DFT results

The (20-21) facet of hcp cobalt was studied in r²SCAN, where its work function Φ equals 4.7 eV. Experiment gives Co (P63/mmc) a work function of 4.97 eV (measured in UHV).
Within r²SCAN, the (110) surface of ScV2Ga4 (I4/mmm) (ending in Ga over 2 V) is found to have a work function Φ of 4.8 eV.